First-principles data

formula	symmetry	method	remark	highest phonon wavenumber at q = 0 (without LO–TO splitting) [cm^-1]
CuNbTe2	P21/m	r²SCAN	without LO-TO splitting	252